Crystal & Space group & Functional & Result \\
\hline
F2InO6Se2Tl & Pm & r2SCAN meta-GGA & unit cell volume 187.0 Å³; number of formula units Z 1; volume per atom 15.59 Å³ \\
Cu3DyGa2 & P6/mmm & r2SCAN meta-GGA & cell volume V (6 atoms) 93.30 Å³ \\